| formula | symmetry | method | result |
|---|---|---|---|
| HgWS2 | P-3m1 | r²SCAN+rVV10, with independent particles | k_film(193 nm) 2.04; refractive index n of the film at 193 nm 2.11; thickness giving an optical density (OD) of 3 at a wavelength of 193 nm 51 nm |
| HfTi2N4 | Cmcm | r²SCAN, with independent particles | k_film(193 nm) 1.85; refractive index n of the film at 193 nm 2.49 |